Simulation summary

Q: What does r2SCAN give for Li$_8$NbO$_6$ [P$\bar{1}$]?
A: The volume of the unit cell (Z = 1) is 129.6 Å³.

Task: estimate the AM05 result for TlNbO$_4$ [P2/c].
Answer: volume of the unit cell 155.9 Å³ and number of atoms in the cell 12

Task: estimate the r2SCAN result for Tl$_2$BiP$_2$S$_7$ [C2/c].
Answer: volume of the unit cell 2556 Å³ and number of atoms in the cell 96

Task: estimate the PBEsol result for CaBi$_2$S$_2$O$_2$ [Cm].
Answer: volume of the unit cell (Z = 2) 318.6 Å³

Task: estimate the r²SCAN+rVV10 result for Bi$_2$ZnO$_4$ [C2/m].
Answer: volume of the unit cell (Z = 4) 414.7 Å³

Q: What does HSE06 give for AgO [P2$_1$/c]?
A: The volume of the unit cell is 111.9 Å³ and the number of formula units Z is 4.

Q: What does optB86b-vdW give for Ti$_2$NbPt [Fm$\bar{3}$m]?
A: The volume of the unit cell is 252.8 Å³ and the number of atoms in the cell is 16.

Task: estimate the SevenNet-0 (machine-learned potential) result for Ru$_4$Zn$_3$NiP$_4$ [P$\bar{4}$3m].
Answer: volume of the unit cell (12 atoms) 167.9 Å³